DFT results

| crystal | space group | system | theory | remark | result |
|---|---|---|---|---|---|
| Sc3Ge2 | P4/mbm | - | DFT-r2SCAN | - | Drude plasma energy 3.1 eV; RMS Fermi speed 0.29 ×10⁶ m/s; N(EF) for both spins 0.87 per eV per atom; electron-phonon coupling strength 0.50; transport electron-phonon coupling constant 0.56; phonon energy ħω where cumulative λtr(ω) reaches λtr/2 20 meV |
| SrWF6 | Fm-3m | - | MS-B86bl | - | density of electronic states g(E) within roughly 0.2 eV on either side of the Fermi level 1.984 states/eV per atom |
| Pd2Te3 | R-3m | - | DFT-r2SCAN | - | bulk elastic modulus 56 GPa |
| KZn(HPO4)(H2PO4)·H2O | P-1 | - | DFT-r2SCAN | - | elastic modulus c45 -5.3 GPa; elastic modulus c46 -1.3 GPa; elastic modulus c56 -3.8 GPa |
| X2-YSO | C2/c | (010) biaxial strain, ε = +1% | DFT-PBEsol | - | energy relative to the unstrained structure 1.833 meV/atom; mean biaxial stress (tension positive) 2.458 GPa |
| Mg2Co3Si | P63/mmc | - | DFT-r2SCAN | - | elastic modulus c11 259 GPa; elastic modulus c12 83.5 GPa; elastic modulus c13 60.3 GPa; elastic modulus c33 229 GPa; elastic modulus c44 69.6 GPa |
| HfZr2Fe2Co7 | C2 | - | PET-OMat-S (machine-learned potential) | - | aggregate shear-wave velocity VS 2.588 km s⁻¹; θD from the mean sound velocity 363.3 K |
| Ti3GaN | Pm-3m | - | DFT-r2SCAN | - | crystallographic density Dx 5.51 g/cc; energy above the convex hull of competing phases 111 meV/atom; atomization energy per atom 5.40 eV per atom; N(EF) 0.82 per eV per atom |
| Sr2Bi2ZnTi3O12 | Pc | - | DFT-r2SCAN | - | net spin moment 0.0 μ_B/atom |
| CrWMoO6 | P-31c | - | DFT-HSE06 | - | maximum absolute site-projected moment within Cr spheres 2.48 Bohr magnetons; maximum absolute site-projected moment within Mo spheres 1.76 Bohr magnetons |
| Rb2US2Cl4 | C2/m | - | r2SCAN+rVV10 | - | NN U–S separation 2.35 angstrom; NN U–Cl separation 2.60 angstrom; NN Rb–Cl separation 3.52 angstrom |
| LuGaTeO6 | P312 | - | DFT-r2SCAN | - | formation enthalpy -2.2 eV per atom |
| Ca3PN(110) (Pm-3m)/SrTiO3(110) (Pm-3m) junction, fit 3 | - | - | r2SCAN+rVV10 with HSE06 band edges | - | valence band offset (film relative to the substrate) 3.29 eV; conduction band offset (film relative to the substrate) 1.57 eV |
| Bi3FeO6 | Cmc21 | - | r2SCAN+U | - | crystallographic density Dx 8.38 g/cc |
| HfTa3N6 | P21/m | - | DFT-r2SCAN | - | crystallographic density Dx 12.29 g/cc; atomization energy per atom 7.27 eV per atom; N(EF) 0.20 per eV per atom |
| Ag2MgHfO4 | C2/m | - | DFT-r2SCAN | - | crystallographic density Dx 7.40 g/cc; atomization energy per atom 5.36 eV per atom |
| Mo4SSe2Te5 | Cm | neutral Mo vacancy (site 3 of 4), 24-atom cell | rVV10 | - | calculated electronic gap between occupied and empty levels 0.000 eV |
| La2AsTe | R-3m | - | r2SCAN+rVV10 | - | Fermi-level DOS projected onto La 5d orbitals (per eV per La atom) 0.67; Fermi-level DOS projected onto La 4f orbitals (per eV per La atom) 0.10; Fermi-level DOS projected onto As 4s orbitals (per eV per As atom) 0.002; Fermi-level DOS projected onto As 4p orbitals (per eV per As atom) 0.062; Fermi-level DOS projected onto Te 5s orbitals (per eV per Te atom) 0.002; Fermi-level DOS projected onto Te 5p orbitals (per eV per Te atom) 0.072 |
| LaNiIrSn2 | P4/nmm | - | DFT-r2SCAN | - | DOS at EF 0.43 per eV per atom |
| Ba3SiO5(112) (I4/mcm)/MgTiO3(10-14) (R-3) junction | - | - | r2SCAN+rVV10 with HSE06 band edges | - | valence band offset (film relative to the substrate) 3.82 eV; conduction band offset (film relative to the substrate) 3.49 eV |
| melt-quenched amorphous 73HfO2–18ZrO2–9SiO2 (mol%) | - | - | r2SCAN+rVV10 | a learned potential made the glass | dens. 8.080 g/cc; Young's modulus (Y) 133.217 GPa; average cation coordination 6.206; average distance between bonded atoms 2.084 angstrom; energy of formation ΔEf -3.628 eV per atom |
| Ba3SbN | Pnma | - | DFT-r2SCAN | - | formation enthalpy -1.0 eV per atom |
| Ba2MgB6O12 | R-3 | neutral Mg vacancy, Mg-rich | DFT-r2SCAN | - | change in total magnetic moment 0.0 Bohr magnetons |
| Nb/CdS(10-10) | - | - | DFT-r2SCAN | - | interfacial energy per unit area (γ_int) -0.45 J/m2 |